Computed values

Within r²SCAN, TaPd6Cd (P4/mmm) (species: H2O O2) is found to have an energy given off on taking up H2O of 1.21 eV per molecule, a mass that the first step takes up as H2O of 4.8 %, an energy given off on taking up O2 of 6.80 eV per molecule and a mass that the first step takes up as O2 of 2.7 %.